DFT results

With PBEsol, we obtain for monoclinic BaGaF5 (C2/c) a cell volume (28 atoms) of 492.7 Å³.

Calculations on hexagonal SrPdAs (P63/mmc) with r2SCAN yield a cell volume of 142.3 Å³, a number of formula units Z of 2 and a volume per atom of 23.72 Å³.

Calculations on Sr2PbSn (Amm2) with r2SCAN yield a cell volume (Z = 2) of 285.7 Å³ and a volume per atom of 35.71 Å³.

Calculations on cubic NiSnC (F-43m) with PBEsol yield a cell volume of 166.8 Å³ and a number of formula units Z of 4.

Calculations on monoclinic Au2ZnSnSeTe3 (Cm) with HSE06 yield a cell volume of 483.7 Å³, a number of atoms in the cell of 16 and a volume per atom of 30.23 Å³.

Calculations on Cu2BeGeTe4 (I-4) with HSE06 yield a cell volume (16 atoms) of 411.5 Å³.

Calculations on filled skutterudite LaOs4As12 with PET-OMAD-S (machine-learned potential) yield a cell volume (34 atoms) of 623.1 Å³ and a volume per atom of 18.33 Å³.

With r2SCAN+D4, we obtain for cubic GdPdBi (F-43m) a cell volume (12 atoms) of 301.7 Å³ and a volume per atom of 25.14 Å³.

Calculations on orthorhombic Ti3Ru3IrPt2Sn3 (Imm2) with PBEsol yield a cell volume of 373.0 Å³ and a number of atoms in the cell of 24.

With r2SCAN, we obtain for rhombohedral Ag6SeO6 (R-3) a cell volume (hexagonal axes) of 534.3 Å³, a number of formula units Z of 3 and a volume per atom of 13.70 Å³.

With PBEsol, we obtain for ScIn3O6 (R3) a cell volume (hexagonal axes, Z = 3) of 380.1 Å³.

Calculations on tetragonal CaHfPt2Al (I-4m2) with mBEEF yield a cell volume (Z = 2) of 202.5 Å³.